DFT results

MACE-MPA-0 (machine-learned potential) gives Ti<sub>2</sub>NbSiC<sub>4</sub> [P3m1] a unit cell volume of 102.9 Å³ and a number of formula units Z of 1.
PET-MAD-S 1.6 (machine-learned potential) predicts that Ir6SiGe [I-42m] has a volume of the unit cell of 223.3 Å³ and a number of formula units Z of 2.
PBEsol gives Sc3Ag3VSe8 [R-3m] a conventional cell volume (hexagonal axes, 45 atoms) of 977.8 Å³.
PBEsol predicts that MgHfPd [P4/nmm] has a volume of the conventional unit cell of 108.7 Å³ and a number of formula units Z of 2.